DFT results

Zr₂SnS₆ (space group P3m1) was studied in r2SCAN+rVV10, where its cell volume V equals 207.2 Å³ and its number of atoms in the cell equals 9.

Within r2SCAN meta-GGA, CdZr₃N (space group Cmcm) is found to have a cell volume V (20 atoms) of 367.0 Å³.